First-principles data

[MACE-MPA-0 (machine-learned potential)] LiS (P63/mmc): conventional cell volume = 131.5 Å³, number of atoms in the cell = 8
[DFT (LDA)] C6H5FN2 (P-1): conventional cell volume (Z = 2) = 258.5 Å³
[DFT-PBEsol] Cu2Pd5 (C2/m): conventional cell volume = 192.1 Å³, number of formula units Z = 2
[DFT-r2SCAN] Ba3Ca4Ru (C2/m): conventional cell volume = 755.5 Å³, number of atoms in the cell = 16
[rev-vdW-DF2] hexagonal Al2SeS (P-6m2, hexagonal): conventional cell volume = 187.9 Å³, number of formula units Z = 2
[DFT-r2SCAN] hexagonal Ba-Ni-Cu compound BaNi2Cu3 (P6/mmm, hexagonal): conventional cell volume = 93.54 Å³, number of formula units Z = 1
[r2SCAN0] rhombohedral PbZn6Pd7F42 (lead zinc palladium fluoride) (R-3, rhombohedral): conventional cell volume (hexagonal axes, Z = 3) = 2092 Å³, volume per atom = 12.45 Å³
[r2SCAN+U] iron(III) phosphate-II: conventional cell volume (24 atoms) = 259.9 Å³
[optB88-vdW] tetragonal Mo-Ta-W compound MoTaW2 (P4mm, tetragonal): conventional cell volume = 65.92 Å³, number of atoms in the cell = 4, volume per atom = 16.48 Å³
[DFT-r2SCAN] orthorhombic Ba-Sr-Pd-Ag compound BaSrPdAg (Amm2, orthorhombic): conventional cell volume = 250.2 Å³, number of atoms in the cell = 8, volume per atom = 31.27 Å³
[DFT-r2SCAN] orthorhombic Ga4PAsSb2 (Pmm2, orthorhombic): conventional cell volume (8 atoms) = 199.8 Å³, volume per atom = 24.98 Å³
[DFT-r2SCAN] trigonal Ti-Ta-Re compound Ti2TaRe3 (P-3m1, trigonal): conventional cell volume (6 atoms) = 92.34 Å³
[DFT-r2SCAN] CsTl3Sn2Cl12 (P-4m2): conventional cell volume (18 atoms) = 520.5 Å³, volume per atom = 28.91 Å³
[rVV10] Si2Sb2Te3Se3 (P1): conventional cell volume = 303.4 Å³, number of formula units Z = 1
[DFT-HSE06] triclinic MgHgSn2AsP3 (P1, triclinic): conventional cell volume = 206.1 Å³, number of atoms in the cell = 8
[DFT-r2SCAN] Be2GeSiP4 (I-4): conventional cell volume = 273.1 Å³, number of formula units Z = 2